Calculated properties

G0W0@r2SCAN predicts that K2SnBi (space group Pbcm) has a quasiparticle band narrowing at the Fermi energy (G₀W₀ on top of r²SCAN) of -5 %, an occupied bandwidth from G₀W₀ on top of r²SCAN of 4.04 eV and a G_0W_0(r²SCAN) QP spectral weight Z at the Fermi energy of 0.676.
G0W0@r2SCAN predicts that Ba4Nb14O23 (space group Cmmm) has a quasiparticle band narrowing at the Fermi energy (G₀W₀ on top of r²SCAN) of -4 %, an occupied bandwidth from G₀W₀ on top of r²SCAN of 8.74 eV and a G_0W_0(r²SCAN) QP spectral weight Z at the Fermi energy of 0.654.